Compound, Space group, System, Functional, Remark, Result
Gd2O3 (110) on MgSc2S4 (110), -, -, r2SCAN+rVV10 with HSE06 band edges, 4f levels left out, valence offset (film less substrate) -0.59 eV; conduction offset (film less substrate) 2.19 eV
B5PAs3Sb, "R3m, rhombohedral", -, PET-OMat-S (machine-learned potential), without LO-TO splitting, highest zone-center phonon 750 cm⁻¹
TlAgSrF6, "P4_2nm, tetragonal", -, r²SCAN, -, "electrons per atom (filled shells, Tl 6s) 0.6; band centre from the valence band top (filled shells, Tl 6s) -6.70 eV; electrons per atom (filled shells, Tl 6p) 0.5; band centre from the valence band top (filled shells, Tl 6p) -4.61 eV; electrons per atom (filled shells, Ag 4d) 9.9; band centre from the valence band top (filled shells, Ag 4d) -0.71 eV"
Sr2CaGe2, "P4/mbm, tetragonal", -, r²SCAN, -, shear modulus 26.1 GPa; Young's modulus 63.5 GPa; Poisson ratio 0.22; density 3.94 g/cm³; hydrostatic bulk modulus 37.5 GPa; universal anisotropy index 0.68
BaSrIrO4, "Cmcm, orthorhombic", -, r²SCAN, "doubtful: the cells may be in different spin or electronic states, so their differences needn't come from the stated change", density of states within about 0.4 eV of the Fermi level 0.448 states/eV per atom
chalcopyrite cadmium tin phosphide, -, P_i center, r2SCAN+rVV10 with HSE06 band edges, -, unpaired electrons (charge +1) 0.00; unpaired electrons (charge 0) 1; unpaired electrons (charge -1) 0.00
chalcopyrite CuBS2, -, "Hg_B center, 1 out of 10", PBEsol, -, substitution energy 2.07 eV
CsNaSeF6, "P312, trigonal", -, r²SCAN, -, lowest optical phonon at the zone centre (negative if imaginary) 43.22 cm⁻¹; mean electronic relative permittivity 2.082; long-wavelength refractive index (mean over directions) 1.443; birefringence (extraordinary less ordinary index) -0.004
Sc3SbSe2, C2/c, -, r2SCAN+rVV10, -, magnetic moment 0.00 μB per atom
SiO2 (001) (α-cristobalite type)–CuPd (110) interface, -, -, r2SCAN+rVV10, -, spacing 1.77 Å
Ta2WZn, "P4/mmm, tetragonal", -, r²SCAN, -, interband ε2 (3 eV) 21; interband ε2 (5 eV) 13
HfSnO4, "P2_1/c, monoclinic", -, HISS, -, computed smallest direct gap 5.412 eV
Sr3Mg4Pd4, Immm, -, r²SCAN, -, field gradient Vzz (Mg) -0.29 ×10²¹ V/m²; field gradient's asymmetry (Mg) 0.23; quadrupole coupling size (Mg) 1.42 MHz; highest NQR line (Mg) 0.421 MHz
Ag2Mg2TeO6, "C2/m, monoclinic", T = 300 K, r²SCAN, -, median free path (heat carriers) 60 nm; median speed (heat carriers) 3.6 km/s; median lifetime (heat carriers) 21 ps
La6MoO12, R-3, -, r²SCAN, -, bulk over shear modulus 2.43; longitudinal sound speed 5.74 km/s; transverse sound speed 2.96 km/s; mean sound speed 3.31 km/s; Debye temperature 391 K; minimum lattice thermal conductivity 1.0 W/(m K)
Mg2ZnO3, P-3m1, "N on O's site, site 2d at 1/3 2/3 0.83, in the growth that favours it most", r2SCAN with HSE06 band edges, -, formation energy with Fermi level in mid gap 2.48 eV
Ta2Nb5Ga, "I4/mmm, tetragonal", -, r²SCAN, -, field gradient Vzz (Ta) 9.61 ×10²¹ V/m²; field gradient's asymmetry (Ta) 0.00; quadrupole coupling size (Ta) 737 MHz; highest NQR line (Ta) 158 MHz; field gradient Vzz (Ga) 1.19 ×10²¹ V/m²; field gradient's asymmetry (Ga) 0.00
Rb3CuSi4, "Pmmn, orthorhombic", -, r2SCAN shifted to the HSE06 gap, -, computed onset above band gap 0.14 eV; onset of direct absorption at 10 per μm 1.83 eV; efficiency of an ideal solar cell 0.5 μm thick by direct absorption 25.1 %
Sc5PdAl4, "P4/mmm, tetragonal", -, r²SCAN, -, resistivity times mean free path along worst axis 38.3 ×10⁻¹⁶ Ω m²
ScMnAl8, "Amm2, orthorhombic", -, r²SCAN, the magnetic order is undecided, largest atomic moment 3.44 μB; magnetisation 0.00 T; size of the spin polarisation at Fermi level 0.00 %; lead of parallel spins over the best other order -3 meV per magnetic atom
K3Cu2NiBr9, "C2/m, monoclinic", -, r2SCAN+U+rVV10, -, field gradient Vzz (Cu) -11.2 ×10²¹ V/m²; field gradient's asymmetry (Cu) 0.01; quadrupole coupling size (Cu) 59.5 MHz; highest NQR line (Cu) 29.8 MHz; field gradient Vzz (Ni) -8.07 ×10²¹ V/m²; field gradient's asymmetry (Ni) 0.02
Ba4Al4Ge3Si, P-6m2, -, r2SCAN+rVV10, -, density 4.47 g/cm³; energy above competing phases 1 meV/atom; cohesive energy 3.97 eV/atom; states at Fermi level 0.46 per eV per atom
MgZnSe2, I-42d, -, "HSE06 with spin-orbit coupling where it matters, at 300 K", -, density-of-states mass of the electrons in HSE06 0.18 mₑ
a-Hf33.33O66.67, -, "S_O center, site-averaged", r²SCAN, the same calculation in HSE06 failed its lab check; a learned potential made the glass, transition level above valence band (+2/+1) 2.07 eV; transition level above valence band (+1/0) 0.86 eV; transition level above valence band (0/-1) 4.03 eV; transition level above valence band (+2/0) 1.46 eV